Within r²SCAN, hexagonal zirconium platinum phosphide (ZrPtP) (space group P-6m2, No. 187) is found to have a density ρ of 10.33 g/cm³, an atomisation energy per atom of 6.14 eV/atom and an electronic density of states at the Fermi level N(EF) of 0.573 per eV per atom. tetragonal AgCdAl8 intermetallic (space group P4mm, No. 99) was studied in r²SCAN, where its density ρ equals 4.36 g/cm³, its decomposition energy ΔEd (compound minus competing phases) equals 35 meV per atom, its atomisation energy per atom equals 3.25 eV/atom and its electronic density of states at the Fermi level N(EF) equals 0.34 per eV per atom.